Simulation summary

Ni3Cu (R-3m), double counting: fixed, kelvin: 600
functional: PBEsol+DMFT at 600 K with a fixed double counting, paramagnetic
paramagnet's gap by DMFT: 0.0 eV
mass enhancement by DMFT: 2.2
electronic heat capacity coefficient γ by DMFT, per formula unit: 71.7 mJ/(mol K²)
paramagnet's largest lasting local moment along one axis by DMFT: 0.3 μB
largest instantaneous local moment along one axis by DMFT: 1.04 μB